Computed values

## rhombohedral AsP3 in R3m, Si substitutional on As (Si_As), 1 out of 16
rVV10 results
a-axis lattice constant: 3.457 Å
cell parameter along the c axis: 25.16 Å
average bond length at the dopant site (3 nearest neighbors): 2.329 Å
volumetric strain based on volume per atom: -1.319 %

## yttrium aluminium monoclinic (Y4Al2O9), Zr substitutional on Y (Zr_Y), site 4e, (x, y, z) = (0.28, 0.09, 0.81), μ limit with the lowest defect E_form
r2SCAN with HSE06 band edges results
formation energy with the Fermi level at midgap: -0.97 eV

## monoclinic Zn4Hg2Se2TeS3 in C2
WC results
conduction-band effective mass: 0.06 mₑ

## tetragonal AgZn in I4_1/amd
r²SCAN results
ωp: 8.30 eV
rms Fermi velocity ⟨v_F²⟩^(1/2): 14.1 ×10⁵ m/s
product of electrical resistivity ρ and carrier mean free path λ: 10.6 ×10⁻¹⁶ Ω m²
lowest plasma frequency ωp: 6.06 eV
maximum plasma frequency: 9.21 eV
best-axis ρλ: 8.97 ×10⁻¹⁶ Ω m²

## hexagonal SmRhSn in P-62m
r²SCAN results
modulus of elasticity in shear: 30.9 GPa
Young's modulus of elasticity: 84.8 GPa
ν: 0.37
ρ_calc: 9.50 g/cm^3
B: 112 GPa
universal anisotropic index: 3.0

## triclinic C22H16CuN10O6 in P-1
r2SCAN+rVV10 results
average Bader volume of Cu: 10.1 Å^3
average Bader volume of C: 10.0 Å^3
average Bader volume of O: 16.1 Å^3
average Bader volume of N: 10.6 Å^3
average Bader volume of H: 5.7 Å^3

## tetragonal Y4MgGa3 in P4/mmm
r²SCAN results
Y 4d contribution to N(EF) in states per eV per Y atom: 0.82
Ga 4s contribution to N(EF) in states per eV per Ga atom: 0.041
Ga 4p contribution to N(EF) in states per eV per Ga atom: 0.21

## tetragonal EuAg2Si2 in I4/mmm, (110) plane strained biaxially by +1.6%, remaining dimensions unchanged
GGA-PBEsol results
total magnetic moment per atom: 1.35 μB/atom

## PbHg2S2I2 in P4/mbm
r2SCAN+rVV10 results
Pb-site Vzz: -9.75 ×10²¹ V/m²
S-site Vzz: -11.2 ×10²¹ V/m²
EFG asymmetry parameter η at the S site: 0.51
S quadrupolar coupling magnitude: 18.7 MHz
max. NQR freq. (S): 9.77 MHz

## orthorhombic V12MnSi3 in Pmmm
r²SCAN results
ρλ product along the least favorable axis: 19.2 ×10⁻¹⁶ Ω m²
transport spin polarization: -34 %

## orthorhombic YScSe3 in Cmcm
r²SCAN results
heat of formation: -2.06 eV atom⁻¹

## Cd2Zn4S2TeSe3 in Cm, -1% uniaxial strain along [001]
GGA-PBEsol results
directionally averaged hole effective mass (harmonic mean): 0.232 mₑ
energy difference ΔE with respect to the unstrained lattice: 0.530 meV atom⁻¹
uniaxial stress (tension positive): -0.649 GPa

## cubic NaPrTe2 in Fd-3m, interstitial Na (Na_i), in the growth environment that most promotes this defect
r2SCAN+rVV10 with HSE06 band edges results
formation energy E_f of the defect with charge +1 for a Fermi level at the top of the valence band: -0.95 eV
formation energy E_f of the defect with charge 0 for a Fermi level at the top of the valence band: 0.65 eV

## tetragonal Ti5Mn3 in P4/mmm
r²SCAN results
saturation magnetisation μ_0M_s: 0.16 T
spin polarization at the Fermi level: 72 %

## tetragonal YCu3Ga4 in P4/mmm
r²SCAN results
occupation n_4d per Y atom: 2.1
occupied Y 4d band centre relative to EF: -2.35 eV
occupation n_3d per Cu atom: 9.7
occupied Cu 3d band centre relative to EF: -3.64 eV
occupation n_4s per Ga atom: 1.2
occupied Ga 4s band centre relative to EF: -6.59 eV

## P63/mmc Ti2GaN(0001) on Fm-3m ErAs(100)
r2SCAN+rVV10 results
work of separation: 2.61 J m⁻²
shortest film–substrate distance: 2.57 Å
work function difference (film minus the substrate): 0.77 eV

## monoclinic BaAs3 in C2/m
r2SCAN+rVV10 results
average volume per atom: 27.4 Å3/atom

## cubic Co2MnSi (111) covered by NaCl-type InTe (111)
r2SCAN+rVV10 results
work of separation: 2.14 J m⁻²
shortest film–substrate distance: 2.55 Å
work function difference (film minus the substrate): 0.94 eV

## Ga2Te5 in I4/m
HSE06 + SOC results
intrinsic thermopower at 900 K with a scattering rate proportional to the density of states: -614 uV/K

## C10H8BrN3O2 in P21/m
LDA results
remark: doubtful
directionally averaged hole effective mass (harmonic mean): 5.130 mₑ

## orthorhombic AuSnIrSe3 in Cmcm
r²SCAN results
unscreened Drude plasma frequency ħω_p: 1.66 eV
minimum Drude plasma frequency over polarization directions: 1.48 eV
position of the lowest plasmon resonance: 18.34 eV
solar absorptance of an opaque sample: 57 %
visible light transmission (VLT) through a 10 nm film: 28 %
bandwidth of hyperbolic dispersion: 0.00 eV

## monoclinic Na2Zn2O3 in P2_1/c
a photodiode's simulation (drift-diffusion, with HSE06's gap and AMSET on r2SCAN's bands) results
photodiode cut-off frequency: 2.86 GHz
efficiency-bandwidth product: 2.86 GHz
saturation photocurrent per unit area: 331.7 A/cm²
quantum efficiency at a wavelength of 193 nm: 100 %

## Sn3Ge in P-4m2
PBEsol + SOC results
room-temperature resistivity: 23.0 μΩ-cm

## tetragonal Ca2ZnN2 in I4/mmm
r²SCAN results
Zn quadrupolar coupling magnitude: 62.5 MHz
max. NQR freq. (Zn): 18.8 MHz
N-site Vzz: 3.40 ×10²¹ V/m²
EFG asymmetry parameter η at the N site: 0.00
N quadrupolar coupling magnitude: 1.68 MHz
max. NQR freq. (N): 1.26 MHz

## monoclinic CsLiPuCl5 in C2/c
r2SCAN+rVV10 results
total magnetic moment per atom: 0.62 μB/atom

## olivine-type dicalcium germanate, La substitutional on Ca (La_Ca), on the 4c site with fractional coordinates (0.22, 0.25, 0.49)
r2SCAN with HSE06 band edges results
unpaired electron count at charge +1: 0.00
unpaired electron count at charge 0: 1
unpaired electron count at charge -1: 0.00

## orthorhombic CdAlSbS in Pmn2_1
HSE06 results
computed energy gap: 1.44 eV

## monoclinic TaNi2Te3 in P2_1/m, isolated sheet, N = 2 layers
HSE06+D3(BJ) results
electronic density of states near the Fermi level (within about 0.2 eV): 0.261 states/eV per atom

## orthorhombic SrAl2O4 (strontium monoaluminate) in Ama2
GGA-PBEsol results
wavenumber of the lowest-lying optical phonon at the Brillouin zone centre (negative if imaginary): -29.87 cm⁻¹
mean clamped-ion dielectric constant: 2.959
directionally averaged long-wavelength refractive index: 1.720
experiment: SrAl2O4 (P21): refractive index 1.649 (at 589 nm, least principal value)

## rhombohedral Sc4NiCu2Ga (11-20) surface in R-3m, 9.1 Å thick film
r²SCAN results
electronic density of states near the Fermi level (within about 0.2 eV): 0.678 states/eV per atom

## monoclinic V3NiP2 in Pm
r²SCAN results
heat of formation: -0.84 eV atom⁻¹

## Si0.5B0.34Zr0.16O1.7N0.09 glass
r2SCAN+rVV10 results
remark: a learned potential made the glass
volumetric mass density: 2.668 g/cm^3
Young's modulus of elasticity: 57.283 GPa
cation coordination number (mean): 3.908
bond length averaged over all bonds: 1.660 Å
formation energy per atom: -2.807 eV atom⁻¹